Calculated properties

| Compound | Symmetry | Theory | Remark | Result |
|---|---|---|---|---|
| tetragonal Y5Rh2Bi | #140 | r²SCAN+rVV10 | - | net moment per formula unit 0.00 μB |
| monoclinic CrVF8 | #4 | r²SCAN+U+rVV10 | - | net moment per formula unit 0.00 μB |
| Cs2YF6 | Fm-3m | r²SCAN | - | total magnetization 1.00 μB per formula unit |
| CrHfF6 | R-3 | vdW-DF-cx | another spin order may be lower | magnetic moment 4.0 μB/formula unit |